We ran r²SCAN+rVV10 on Cs2AgLuBr6 in Fm-3m and found that its closest Lu–Br contact distance is 2.72 Å, its closest Ag–Br contact distance is 2.81 Å and its closest Cs–Br contact distance is 3.91 Å.

We ran r²SCAN on Ga1 S1 Y2 in No. 63 (remark: metallic, and in good metals electrons carry most of the heat) and found that its Pugh ratio (K/G) is 1.54, its longitudinal sound velocity is 5.51 km s⁻¹, its sound velocity vT (shear mode) is 3.25 km s⁻¹, its average sound speed v_avg is 3.60 km s⁻¹, its Debye temperature is 379 K and its amorphous limit of the lattice thermal conductivity is 0.84 W m⁻¹ K⁻¹.